Calculated properties

Crystal & Space group & Theory & Result \\
\hline
CoGa$_{5}$B$_{6}$O$_{18}$ & P-1 & r²SCAN & unit cell volume 253.5 Å³; number of atoms in the cell 30; volume per atom 8.450 Å³ \\
Be2V2O7 & P-1 & r2SCAN+rVV10 & unit-cell volume 209.7 Å³; number of formula units Z 2 \\
Ta-Re-Ga compound Ta$_{2}$Re$_{2}$Ga & R-3m & r²SCAN & unit cell volume (hexagonal axes) 237.9 Å³; number of atoms in the cell 15 \\
Mo-Ni-Ga compound MoNi$_{2}$Ga & P4/mmm & MS2 & cell volume V 48.91 Å³; number of formula units Z 1; volume per atom 12.23 Å³ \\
scandium rhodium carbide Sc$_{3}$RhC$_{4}$ & Immm & r²SCAN & unit cell volume 185.4 Å³; number of atoms in the cell 16 \\
Ba-In-Au-Zn compound BaInAu$_{2}$Zn$_{2}$ & C2/m & PBEsol & unit-cell volume (Z = 2) 268.5 Å³ \\
TmFeNi3B4 & Pmn21 & PBE & unit-cell volume 176.2 Å³; number of atoms in the cell 18 \\
WCrMnAl & F-43m & PBE & volume of the unit cell (Z = 4) 211.8 Å³; volume per atom 13.24 Å³ \\